r²SCAN gives hexagonal Dy₂Ni₁₂P₇ (P6̄) an average volume of dysprosium atoms by Bader partitioning of 14.3 Å³, an average volume of nickel atoms by Bader partitioning of 10.5 Å³ and an average volume of phosphorus atoms by Bader partitioning of 14.3 Å³.

r2SCAN+rVV10 predicts that Sr2Pt3AgBi4 (P-4m2) has an average volume of strontium atoms by Bader partitioning of 20.7 Å³, an average volume of platinum atoms by Bader partitioning of 28.2 Å³, an average volume of silver atoms by Bader partitioning of 22.2 Å³ and an average volume of bismuth atoms by Bader partitioning of 27.3 Å³.

r2SCAN+U+rVV10 predicts that triclinic VMoO₅ (P1) has an average volume of vanadium atoms by Bader partitioning of 7.2 Å³, an average volume of molybdenum atoms by Bader partitioning of 9.3 Å³ and an average volume of oxygen atoms by Bader partitioning of 14.2 Å³.

r²SCAN gives tetragonal Co₄NiIn₅ (P4/mmm) an average volume of nickel atoms by Bader partitioning of 13.8 Å³, an average volume of cobalt atoms by Bader partitioning of 13.9 Å³ and an average volume of indium atoms by Bader partitioning of 16.5 Å³.

r²SCAN gives CsBr2F7 (P21/c) an average volume of cesium atoms by Bader partitioning of 35.6 Å³, an average volume of bromine atoms by Bader partitioning of 18.6 Å³ and an average volume of fluorine atoms by Bader partitioning of 16.4 Å³.

r2SCAN+rVV10 gives monoclinic BaLaAs₂Se₆ (P2₁/c) an average volume of barium atoms by Bader partitioning of 26.5 Å³, an average volume of lanthanum atoms by Bader partitioning of 21.1 Å³, an average volume of arsenic atoms by Bader partitioning of 20.9 Å³ and an average volume of selenium atoms by Bader partitioning of 30.6 Å³.

r²SCAN gives Y2Al (Pnma) an average volume of yttrium atoms by Bader partitioning of 20.4 Å³ and an average volume of aluminum atoms by Bader partitioning of 39.5 Å³.

r²SCAN predicts that orthorhombic LaY₂Mg₃Ir₂Pt (Amm2) has an average volume of lanthanum atoms by Bader partitioning of 22.1 Å³, an average volume of yttrium atoms by Bader partitioning of 16.2 Å³, an average volume of magnesium atoms by Bader partitioning of 7.0 Å³, an average volume of iridium atoms by Bader partitioning of 37.1 Å³ and an average volume of platinum atoms by Bader partitioning of 42.1 Å³.

r²SCAN gives orthorhombic Mg₂CuZn₂ (Cmc2₁) an average volume of magnesium atoms by Bader partitioning of 6.6 Å³, an average volume of copper atoms by Bader partitioning of 23.1 Å³ and an average volume of zinc atoms by Bader partitioning of 22.5 Å³.

r²SCAN predicts that orthorhombic BaCa₂Zr₂O₇ (Imm2) has an average volume of barium atoms by Bader partitioning of 23.9 Å³, an average volume of calcium atoms by Bader partitioning of 11.2 Å³, an average volume of zirconium atoms by Bader partitioning of 10.4 Å³ and an average volume of oxygen atoms by Bader partitioning of 15.5 Å³.

r²SCAN gives tetragonal Ca₆MgAl (I4/mmm) an average volume of calcium atoms by Bader partitioning of 28.8 Å³, an average volume of magnesium atoms by Bader partitioning of 51.6 Å³ and an average volume of aluminum atoms by Bader partitioning of 59.1 Å³.

r²SCAN predicts that monoclinic La₄Ti₃O₈S₄ (C2) has an average volume of lanthanum atoms by Bader partitioning of 18.5 Å³, an average volume of titanium atoms by Bader partitioning of 7.7 Å³, an average volume of oxygen atoms by Bader partitioning of 13.3 Å³ and an average volume of sulfur atoms by Bader partitioning of 25.8 Å³.